Calculated properties

| crystal | space group | functional | result |
|---|---|---|---|
| Ba2AcMoO6 | P21/c | r2SCAN+U | μ_Mo 0.54 μB |
| CaCoZnGa₂ | P4/mmm | DFT-r2SCAN | μ_Ca 0.10 μB; μ_Co 0.88 μB |